r2SCAN meta-GGA predicts that Ag2 In3 Sc3 (P6̄2m, hexagonal) has a plasma energy ħω_p of 3.90 eV, a root-mean-square Fermi velocity of 4.71 ×10⁵ m/s, a product of resistivity and mean free path of 15.9 ×10⁻¹⁶ Ω m², a lowest plasma frequency ωp of 3.07 eV, a largest intraband plasma frequency of 5.17 eV and a figure of merit ρλ along the optimal transport axis of 9.60 ×10⁻¹⁶ Ω m².

r2SCAN meta-GGA gives Ag5 Al5 Ba2 (Amm2, orthorhombic) a plasma energy ħω_p of 2.71 eV, a root-mean-square Fermi velocity of 4.20 ×10⁵ m/s, a product of resistivity and mean free path of 30.4 ×10⁻¹⁶ Ω m², a lowest plasma frequency ωp of 2.63 eV, a largest intraband plasma frequency of 2.80 eV and a figure of merit ρλ along the optimal transport axis of 28.8 ×10⁻¹⁶ Ω m².

r2SCAN meta-GGA predicts that Co3 Sn4 (C2/m, monoclinic) has a plasma energy ħω_p of 2.83 eV, a root-mean-square Fermi velocity of 3.38 ×10⁵ m/s, a product of resistivity and mean free path of 23.1 ×10⁻¹⁶ Ω m², a lowest plasma frequency ωp of 1.81 eV, a largest intraband plasma frequency of 3.81 eV and a figure of merit ρλ along the optimal transport axis of 13.7 ×10⁻¹⁶ Ω m².

r2SCAN meta-GGA gives As2 Ca1 Ni2 Sr1 (P3̄m1, trigonal) a plasma energy ħω_p of 4.31 eV, a root-mean-square Fermi velocity of 4.65 ×10⁵ m/s, a product of resistivity and mean free path of 14.8 ×10⁻¹⁶ Ω m², a lowest plasma frequency ωp of 0.81 eV, a largest intraband plasma frequency of 5.25 eV and a figure of merit ρλ along the optimal transport axis of 10.2 ×10⁻¹⁶ Ω m².